1. hexagonal Cd₂Pr (#191): DFT (r2SCAN) CIELAB lightness L* 77, CIE a* 4, b* value 0.00, C* 4
2. La2Cu3Ga4Ge (P-4m2): DFT (r2SCAN) EFG V_zz (La) -6.53 ×10²¹ V/m², EFG asymmetry parameter η at the La site 0.86, La quadrupolar coupling constant C_Q (absolute value) 32.5 MHz, highest La NQR frequency 6.41 MHz, EFG V_zz (Ge) -8.03 ×10²¹ V/m², EFG asymmetry parameter η at the Ge site 0.00
3. monoclinic Y₆Si₂AsSe₃ (#12): DFT (r2SCAN) width of the hyperbolic region 0.00 eV, average imaginary part of the interband relative permittivity (800–2500 nm) 4.4
4. KMg2F5 (Immm), on the lattice of KCd2F5: DFT (PBEsol) average electron effective mass 0.51 m_0
5. tetragonal Pd₂Zn₇MgO₁₀ (#115): DFT (r2SCAN) net spin moment 0.00 μ_B/atom
6. tetragonal Al₃NiCoRu (#99), +2% biaxial strain in the (001) plane: HSE12 computed band-gap energy 0.00 eV
7. orthorhombic Sn₂In₂Y (#63): DFT (r2SCAN) CIELAB lightness L* 88, CIE a* 0.00, b* value 0.00, C* 0.00
8. tetragonal IrCs₃F₇ (#127): DFT (r2SCAN) minimum Ir–F interatomic distance 1.93 Å, minimum Cs–F interatomic distance 2.95 Å